Calculated properties

Zn2Mg4ScY (space group P-4m2)
functional: DFT-r2SCAN
mean Y Bader volume: 19.7 Å3
mean Sc Bader volume: 15.3 Å3
mean Mg Bader volume: 14.0 Å3
mean Zn Bader volume: 37.0 Å3

KFeO2 (space group Pbca)
functional: r2SCAN+U
mean K Bader volume: 19.1 Å3
mean Fe Bader volume: 9.8 Å3
mean O Bader volume: 16.8 Å3

NbScSi2 (space group P2/c)
functional: DFT-r2SCAN
mean Sc Bader volume: 10.8 Å3
mean Nb Bader volume: 16.3 Å3
mean Si Bader volume: 19.1 Å3

Ni15MnSb4 (space group P4/mmm)
functional: DFT-r2SCAN
mean Mn Bader volume: 10.3 Å3
mean Ni Bader volume: 11.4 Å3
mean Sb Bader volume: 16.2 Å3

Au2RuY3 (space group P4/mmm)
functional: DFT-r2SCAN
mean Y Bader volume: 15.2 Å3
mean Ru Bader volume: 27.0 Å3
mean Au Bader volume: 29.3 Å3

Ni2CoPdTe6 (space group R3)
functional: DFT-r2SCAN
mean Ni Bader volume: 12.8 Å3
mean Co Bader volume: 12.5 Å3
mean Pd Bader volume: 18.4 Å3
mean Te Bader volume: 27.6 Å3

HfAg2F6 (space group P4_2/mnm)
functional: DFT-r2SCAN
mean Ag Bader volume: 21.0 Å3
mean Hf Bader volume: 9.8 Å3
mean F Bader volume: 16.1 Å3

Al3Mg6Ba2 (space group P-62m)
functional: DFT-r2SCAN
mean Ba Bader volume: 31.0 Å3
mean Mg Bader volume: 15.5 Å3
mean Al Bader volume: 54.5 Å3

C6H18CaN2O7 (space group C2/c)
functional: r2SCAN+rVV10
mean Ca Bader volume: 11.9 Å3
mean C Bader volume: 7.2 Å3
mean O Bader volume: 17.0 Å3
mean N Bader volume: 14.4 Å3
mean H Bader volume: 4.3 Å3

Rh3NaRb2F12 (space group R-3m)
functional: DFT-r2SCAN
mean Rb Bader volume: 30.3 Å3
mean Na Bader volume: 7.8 Å3
mean Rh Bader volume: 12.2 Å3
mean F Bader volume: 15.0 Å3

α-MoO3
functional: r2SCAN+rVV10
mean Mo Bader volume: 9.2 Å3
mean O Bader volume: 13.4 Å3

LiRbSiH6 (space group P312)
functional: DFT-r2SCAN
mean Rb Bader volume: 29.4 Å3
mean Li Bader volume: 3.5 Å3
mean Si Bader volume: 4.6 Å3
mean H Bader volume: 12.1 Å3

In4Ag3MgBa2 (space group P-4m2)
functional: DFT-r2SCAN
mean Ba Bader volume: 28.9 Å3
mean Mg Bader volume: 9.7 Å3
mean Ag Bader volume: 27.7 Å3
mean In Bader volume: 31.1 Å3

YNiIrGe2 (space group I-4m2)
functional: DFT-r2SCAN
mean Y Bader volume: 15.2 Å3
mean Ni Bader volume: 13.3 Å3
mean Ir Bader volume: 21.6 Å3
mean Ge Bader volume: 17.0 Å3

In2TeSe4 (space group I4/m)
functional: r2SCAN+rVV10
mean In Bader volume: 19.0 Å3
mean Te Bader volume: 34.2 Å3
mean Se Bader volume: 31.8 Å3

ordered ZrSn0.5Ge0.5Te (space group P-4m2)
functional: DFT-r2SCAN
mean Zr Bader volume: 15.3 Å3
mean Sn Bader volume: 23.9 Å3
mean Ge Bader volume: 22.4 Å3
mean Te Bader volume: 31.0 Å3

InLi2SbI6 (space group R-3)
functional: r2SCAN+rVV10
mean Li Bader volume: 4.3 Å3
mean In Bader volume: 31.2 Å3
mean Sb Bader volume: 23.0 Å3
mean I Bader volume: 50.5 Å3

Sr6Ge2NF (space group Fm-3m)
functional: r2SCAN+rVV10
mean Sr Bader volume: 20.8 Å3
mean Ge Bader volume: 53.4 Å3
mean N Bader volume: 17.9 Å3
mean F Bader volume: 14.1 Å3

In2Ba3Sb4 (space group C2/c)
functional: r2SCAN+rVV10
mean Ba Bader volume: 30.9 Å3
mean In Bader volume: 26.5 Å3
mean Sb Bader volume: 49.1 Å3

Ga2NiCo2 (space group Cmcm)
functional: DFT-r2SCAN
mean Co Bader volume: 11.7 Å3
mean Ni Bader volume: 11.9 Å3
mean Ga Bader volume: 11.6 Å3

GaNi2Mg2 (space group Immm)
functional: DFT-r2SCAN
mean Mg Bader volume: 6.2 Å3
mean Ni Bader volume: 21.7 Å3
mean Ga Bader volume: 19.5 Å3

NaCuSO4F (space group C2/c)
functional: r2SCAN+U
mean Na Bader volume: 8.6 Å3
mean Cu Bader volume: 9.1 Å3
mean S Bader volume: 3.5 Å3
mean O Bader volume: 14.7 Å3
mean F Bader volume: 12.6 Å3

PtCaAs (space group I4_1md)
functional: DFT-r2SCAN
mean Ca Bader volume: 13.5 Å3
mean Pt Bader volume: 27.0 Å3
mean As Bader volume: 23.3 Å3

CrNa3Rb3Br8 (space group C2/m)
functional: r2SCAN+U+rVV10
mean Rb Bader volume: 28.4 Å3
mean Na Bader volume: 9.8 Å3
mean Cr Bader volume: 13.3 Å3
mean Br Bader volume: 42.0 Å3

PdSrP (space group P2_13)
functional: DFT-r2SCAN
mean Sr Bader volume: 19.3 Å3
mean Pd Bader volume: 23.9 Å3
mean P Bader volume: 23.1 Å3

BiZrHf (space group P4/nmm)
functional: DFT-r2SCAN
mean Hf Bader volume: 19.2 Å3
mean Zr Bader volume: 18.9 Å3
mean Bi Bader volume: 32.3 Å3

C26H16N8O4 (space group P-1)
functional: r2SCAN+rVV10
mean C Bader volume: 8.7 Å3
mean H Bader volume: 5.1 Å3
mean O Bader volume: 16.4 Å3
mean N Bader volume: 14.7 Å3

SrS3O10 (space group P2_1/c)
functional: DFT-r2SCAN
mean Sr Bader volume: 16.9 Å3
mean S Bader volume: 3.9 Å3
mean O Bader volume: 16.9 Å3

La4YCu5 (space group P4/mmm)
functional: DFT-r2SCAN
mean La Bader volume: 24.1 Å3
mean Y Bader volume: 16.8 Å3
mean Cu Bader volume: 24.4 Å3

NaW7O25P2 (space group P1)
functional: r2SCAN+U
mean Na Bader volume: 9.7 Å3
mean W Bader volume: 9.1 Å3
mean P Bader volume: 2.8 Å3
mean O Bader volume: 15.0 Å3

VCs2Br4F2 (space group C2/m)
functional: r2SCAN+U+rVV10
mean Cs Bader volume: 36.9 Å3
mean V Bader volume: 8.3 Å3
mean Br Bader volume: 36.5 Å3
mean F Bader volume: 17.0 Å3